* cubic perovskite SrNbO3 (space group Pm-3m), O 1s core level, reference: IrO2, in space group 136: r²SCAN binding energy relative to the Fermi level 531.10 eV, core-level shift (CLS) 1.10 eV, initial-state term of the binding energy shift ΔEB 0.51 eV, final-state screening contribution to the chemical shift 0.58 eV